monoclinic K2Mn(SO4)F3 (P2_1/c) was studied in r2SCAN+U, where its elastic tensor component C46 equals 1.2 GPa.

Within DFT (r2SCAN), tetragonal HfNiPd (I4mm) is found to have a wavelength of the dip in R(λ) of 520 nm and a reflectance at the dip minimum of 36 %.

A Vac_O center in triclinic C12H12Br2CdN2O2 (P-1) (in equilibrium with the phases into which the crystal would decompose) was studied in r2SCAN+rVV10 with HSE06 band edges, where its formation energy at the VBM for charge state 0 equals 0.23 eV.

monoclinic BaMg3Zn2 (C2/m) was studied in DFT (r2SCAN), where its lightness (L*) equals 85, its CIELAB a* (+ red, − green) equals 1, its yellowness (b*) equals 0.00 and its C* (CIELAB color) equals 1.

The (111) surface plane of tetragonal Fe2MnGe (P4/mmm) (top layer Fe2MnGe, then Fe2MnGe) was studied in DFT (r2SCAN), where its directionally averaged tensile surface stress equals 1.4 N/m.

Within LAK, monoclinic Na6Si3OS8 (P2_1/c) is found to have a heat of formation of -1.39 eV/atom.

Within DFT (r2SCAN), cubic tin diselenide (SnSe2) (Fd-3m) is found to have a mass per unit volume of 5.62 g/cm³, an energy above the convex hull of competing phases of 6 meV atom⁻¹ and a cohesive energy of the solid of 3.19 eV/atom. When SnSe2 (P-3m1) is measured, the cohesive energy is 3.03 eV per atom (heats of formation). When SnSe2 (trigonal, P-3m1) is measured, the density is 6.01 g/cm³.

Within DFT (r2SCAN), orthorhombic BaCuMgSe3 (Cmcm) is found to have an average Ba Bader charge of 1.45 e, an average Cu Bader charge of 0.42 e, an average Mg Bader charge of 1.69 e and an average Se Bader charge of -1.19 e.

Within hybrid DFT (HSE06), the (001) surface of Zr2Ni2GaBi (I-42d) (ending in Zr over GaBi, from the bulk band edges) is found to have a surface ionization energy of 4.36 eV.

Within DFT (r2SCAN), tetragonal TiMnAl2 (P4/mmm) is found to have an incompressibility of 100 GPa.

N vacancy in Sr2PO3N (Pnma) was studied in hybrid DFT (HSE06), where its (2+/+) charge transition level above the VBM equals 0.38 eV and its (2+/+) charge transition level below the CBM equals 4.87 eV.

Within hybrid DFT (HSE06), TiNi4Ga (Cmmm) (remark: without LO-TO splitting) is found to have an ω_max(Γ) of 412 cm^-1.

monoclinic Mo(PO4)F (C2/m) was studied in r2SCAN+U, where its electron effective mass along b equals 1.3 m_0 and its a-axis electron effective mass equals 3.8 m_0.

Within DFT (r2SCAN), PbO2 (Pnma) is found to have a mean onsite force constant of the lead atoms of 260 N/m and a mean onsite force constant of the oxygen atoms of 156 N/m.

trigonal Rb3NaZn2H8 (P-3m1) was studied in DFT (r2SCAN), where its magnitude of CQ(Zn) equals 10.6 MHz and its highest pure quadrupole resonance frequency of zinc equals 3.17 MHz.

tetragonal CsV2CTe2 (P4/mmm) was studied in DFT (r2SCAN), where its mass per unit volume equals 5.59 g/cm³, its energy above the convex hull of competing phases equals 215 meV atom⁻¹, its cohesive energy of the solid equals 4.28 eV/atom and its electronic density of states at the Fermi level N(EF) equals 0.08 per eV per atom.